DFT results

As measured, GaPO4 (P3121) has a density of 3.567 g/cm³ (trigonal). At the r2SCAN meta-GGA level, α-GaPO4 [P3121] shows a ΔE_hull of 0.0 meV/atom, an E_coh per atom of 5.24 eV per atom and a density of 3.55 g/cc.